First-principles data

1. Ti₆SiSb₂ (P-62m, no. 189): r²SCAN unit cell volume 160.1 Å³, number of formula units Z 1, volume per atom 17.79 Å³
2. BeThB₂O₆ (Pca2₁, no. 29): r²SCAN unit cell volume 348.4 Å³, number of atoms in the cell 40
3. ScVAlAs (Pm, no. 6): PET-OMat-S (machine-learned potential) unit cell volume 135.7 Å³, number of atoms in the cell 8, volume per atom 16.96 Å³
4. PdAl (P2₁3, no. 198): r²SCAN unit cell volume (8 atoms) 115.1 Å³
5. La₃ThCN₃ (Pm-3m, no. 221): r²SCAN unit cell volume (8 atoms) 148.8 Å³
6. La₄Pd₂HfTe₈ (I-4, no. 82): r2SCAN+rVV10 unit cell volume 902.7 Å³, number of atoms in the cell 30
7. Sr₃RuSb₃ (P3m1, no. 156): r²SCAN unit cell volume 2664 Å³, number of formula units Z 11, volume per atom 34.60 Å³
8. In₂TaAsO₈ (Cmmm, no. 65): GGA-PBEsol unit cell volume (Z = 2) 280.3 Å³
9. B₄AsSb₃ (I-42m, no. 121): r²SCAN unit cell volume (16 atoms) 269.0 Å³, volume per atom 16.81 Å³
10. AgTi₄S₈ (P2/m, no. 10): r2SCAN+rVV10 unit cell volume 246.5 Å³, number of atoms in the cell 13
11. SrCa₃Se₂S₂ (I4/mmm, no. 139): r2SCAN+rVV10 unit cell volume 407.7 Å³, number of atoms in the cell 16, volume per atom 25.48 Å³
12. Bi₂SbS₃ (P3m1, no. 156): PBE+D3(BJ) unit cell volume (Z = 2) 311.4 Å³
13. NiCo₂RhO₆ (R3, no. 146): r2SCAN+U unit cell volume (hexagonal axes, Z = 3) 289.2 Å³
14. ZnNiO₂ (C2/m, no. 12): SevenNet-l3i5 (machine-learned potential) (remark: not the ground state) unit cell volume 78.29 Å³, number of atoms in the cell 8, volume per atom 9.786 Å³
15. HfNiPdIn (F-43m, no. 216): r²SCAN unit cell volume 262.7 Å³, number of formula units Z 4, volume per atom 16.42 Å³
16. rock-salt ThN: GGA-PBEsol unit cell volume (Z = 4) 134.8 Å³, volume per atom 16.85 Å³